Computed values

1. AuSb2: r2SCAN volume change on forming from the elements -5.36 %, heat of formation -17.31 kJ/mol, energy above competing phases -17.31 kJ/mol, Young's modulus 79.900 GPa, bulk modulus 80.9 GPa, shear modulus 29.9 GPa
2. Au3In2(s): r2SCAN volume change on forming from the elements 0.810 %, heat of formation -104.0 kJ/mol, energy above competing phases -3.55 kJ/mol
3. NiBi3 in which copper replaces 3 of 8 nickel atoms: r2SCAN (remark: it fails the test of stability) volume change on forming from the elements -7.47 %, heat of formation 0.0729 eV/atom, energy above competing phases 0.073 eV/atom
4. Ni2In3 in which copper replaces 1 of 8 nickel atoms: r2SCAN volume change on forming from the elements -11.3 %, heat of formation -0.203 eV/atom, energy above competing phases -0.0020 eV/atom
5. Ag3Sn with 4 of 18 Ag atoms replaced by Pd and 2 of 6 Sn atoms by Bi: r2SCAN (remark: it fails the test of stability) volume change on forming from the elements -7.44 %, heat of formation -0.1035 eV/atom, energy above competing phases 0.088 eV/atom
6. Pd5In3 with Au on 10 of 20 Pd sites and Sn on 1 of 12 In sites: r2SCAN volume change on forming from the elements -10.7 %, heat of formation -0.388 eV/atom, energy above competing phases 0.0101 eV/atom
7. Ni5Al3 in which antimony replaces 2 of 9 aluminum atoms: r2SCAN (remark: it fails the test of stability) volume change on forming from the elements -13.62 %, heat of formation -0.4185 eV/atom, energy above competing phases 0.0675 eV/atom
8. Ag3Sn with 7 of 18 Ag atoms replaced by Cu and 2 of 6 Sn atoms by Ga: r2SCAN (remark: it fails the test of stability) volume change on forming from the elements -6.18 %, heat of formation 0.0235 eV/atom, energy above competing phases 0.069 eV/atom